First-principles data

When Al4La (#139) is calculated with DFT (r2SCAN), the cell volume per atom is 21.2 Å^3/atom.
We ran r2SCAN + SOC on electrons in ZrOS (P213) and found that its S at carrier concentration 1e+18 cm⁻³ and T = 300 K is -651 uV/K, its S at carrier concentration 1e+19 cm⁻³ and T = 300 K is -453 uV/K, its S at carrier concentration 1e+20 cm⁻³ and T = 300 K is -263 uV/K and its S at carrier concentration 1e+21 cm⁻³ and T = 300 K is -100 uV/K.
We ran r2SCAN+D4 on BiAlCd2O6 (#146) (remark: doubtful) and found that its mean electronic dielectric constant ε_∞ is 5.200 and its long-wavelength index of refraction (isotropic average) is 2.280.
We ran HSE06 + SOC on holes in Ba3Hf2S7 (I4/mmm) and found that its S at carrier concentration 1e+18 cm⁻³ and T = 600 K is 698 uV/K, its S at carrier concentration 1e+19 cm⁻³ and T = 600 K is 501 uV/K, its S at carrier concentration 1e+20 cm⁻³ and T = 600 K is 310 uV/K and its S at carrier concentration 1e+21 cm⁻³ and T = 600 K is 160 uV/K.
When MgLi2GeTe4 (#82) is calculated with AFQMC on cohesion (against r2SCAN), the auxiliary-field quantum Monte Carlo correction to the cohesive energy is 0.09 eV per atom.
We ran HSE06 + SOC on negative charge carriers (e⁻) in calcite-type aluminum orthoborate (#167) and found that its S at carrier concentration 1e+18 cm⁻³ and T = 300 K is -541 uV/K, its S at carrier concentration 1e+19 cm⁻³ and T = 300 K is -345 uV/K, its S at carrier concentration 1e+20 cm⁻³ and T = 300 K is -161 uV/K and its S at carrier concentration 1e+21 cm⁻³ and T = 300 K is -42 uV/K.
We ran DFT (r2SCAN) on ordered TiGe0.5Si1.5 (#20) and found that its dω/dP of the highest-frequency phonon is 4.7 cm-1/GPa, its Grueneisen coefficient of the highest-lying vibrational mode is 1.56, its smallest Gruneisen parameter of phonon modes at 50 cm-1 and above is 0.3 and its elastic bulk modulus is 139 GPa.
When BaSr2LaRh (P4/mmm) is calculated with DFT (r2SCAN), the Ba 5d PDOS at E_F (states/eV/Ba atom) is 0.90, the Sr 4d PDOS at E_F (states/eV/Sr atom) is 0.46, the La 5d PDOS at E_F (states/eV/La atom) is 1.15, the La 4f PDOS at E_F (states/eV/La atom) is 0.067 and the Rh 4d PDOS at E_F (states/eV/Rh atom) is 0.13.
When SnZrS4 (#12) is calculated with r2SCAN+rVV10, the Zr 4d electron count per atom (filled states) is 2.5, the Sn 5s electron count per atom (filled states) is 1.2, the tin 5s band centre (filled states only, valence band top at zero) is -8.05 eV, the Sn 5p electron count per atom (filled states) is 2.0, the S 3p electron count per atom (filled states) is 4.6 and the sulfur 3p band centre (filled states only, valence band top at zero) is -2.20 eV.
We ran hybrid DFT (HSE06) on Ni incorporated on the Mg sublattice (Ni_Mg) in ordered Mg0.2Cd0.8S (#82) and found that its trap level E_t − E_v (+/0) is 0.13 eV, its trap depth E_c − E_t (+/0) is 2.46 eV, its trap level E_t − E_v (0/-) is 2.54 eV and its trap depth E_c − E_t (0/-) is 0.04 eV.
When BiTa7O19 (P-6c2) is calculated with r2SCAN shifted to the HSE06 gap + SOC, the long-wavelength limit of the optical refractive index n_∞ is 2.25, the high-frequency dielectric constant is 5.05, the refractive index at 589 nm is 2.32, the long-wavelength refractive-index anisotropy is 0.047, the refractive-index anisotropy at 589 nm is 0.054 and the V-number is 22.
When Re2IrO6 (#136) is calculated with DFT (r2SCAN), the net spin moment is 0.00 Bohr magnetons per atom.
We ran r2SCAN+rVV10 on C10H12CdN10O12 (#2) and found that its bulk modulus divided by modulus of rigidity is 3.01, its longitudinal sound velocity is 4.05 km/s, its shear wave velocity is 1.94 km/s, its Debye-averaged speed of sound is 2.19 km/s, its Debye temperature T_D is 308 K and its κ_min is 0.99 W/(m·K).
When Bi2Sr2O5 (#62) is calculated with r2SCAN+rVV10, the cell volume per atom is 18.5 Å^3/atom.
We ran HSEsol on ordered Hf0.8Zr0.2C(110) surface (#87) (film thickness 5.2 Å) and found that its calculated band-gap energy is 0.00 eV.
We ran DFT (r2SCAN) on Zn3CdSe2Te2 (#156) and found that its lattice parameter along the a axis is 4.224 angstrom, its length of lattice vector c is 14.05 angstrom, its density ρ is 5.520 g/cm^3 and its mean nearest-neighbor separation is 2.554 angstrom.
When SnHgAg2Te2S2 (#5) is calculated with HSE06 + SOC, the conductivity-to-relaxation-time ratio (undoped, most conductive direction, 300 K) is 1.4e-05 ×10¹⁸ per Ω m s, the conductivity-to-relaxation-time ratio (undoped, most conductive direction, 600 K) is 0.012 ×10¹⁸ per Ω m s, the conductivity-to-relaxation-time ratio (undoped, most conductive direction, 900 K) is 0.15 ×10¹⁸ per Ω m s, the second-largest principal value of intrinsic σ/τ at 300 K is 1.1e-05 ×10¹⁸ per Ω m s, the second-largest principal value of intrinsic σ/τ at 600 K is 0.0099 ×10¹⁸ per Ω m s and the second-largest principal value of intrinsic σ/τ at 900 K is 0.13 ×10¹⁸ per Ω m s.
When Ga3Pd9Ca2 (#15) is calculated with DFT (r2SCAN), the ħω_p is 3.60 eV, the root-mean-square Fermi velocity is 4.63 ×10⁵ m/s, the figure of merit ρ_0λ is 19.0 ×10⁻¹⁶ Ω m², the smallest principal plasma frequency is 3.18 eV, the largest principal plasma frequency is 4.01 eV and the ρλ product along the best axis is 16.2 ×10⁻¹⁶ Ω m².
We ran DFT (r2SCAN) on Nb4Sc2Si3C3 (#15) and found that its ħω_p is 3.29 eV, its root-mean-square Fermi velocity is 4.08 ×10⁵ m/s, its figure of merit ρ_0λ is 20.1 ×10⁻¹⁶ Ω m², its smallest principal plasma frequency is 2.54 eV, its largest principal plasma frequency is 3.64 eV and its ρλ product along the best axis is 17.4 ×10⁻¹⁶ Ω m².
When H at an interstitial site (H_i) in ordered CdTe0.25Se0.75 (#215) is calculated with hybrid DFT (HSE06), the trap level E_t − E_v (+/0) is 1.41 eV and the trap depth E_c − E_t (+/0) is 0.01 eV.
We ran r2SCAN+rVV10 with HSE06 band edges on O on S's site in SrS3 (Aea2) (site 8b at 0.14 0.17 0.64, in the growth that favours it most) (remark: further charges may be stable) and found that its formation energy with the Fermi level at midgap is 1.14 eV.
When In3CoTi12 (#123) is calculated with DFT (r2SCAN), the In 5p electron count per atom (filled states) is 2.9 and the E_F-referenced center of mass of the occupied In 5p partial DOS is -2.45 eV.
We ran r2SCAN+rVV10 on P6/mmm ScB2(10-11) on Pnma GdGaO3(001) (remark: this method failed a lab check: work of separation) and found that its work of separation is 2.44 J m⁻².
When AgSeF5 (#62) is calculated with r2SCAN+rVV10, the electron effective mass m* is 1.40 mₑ.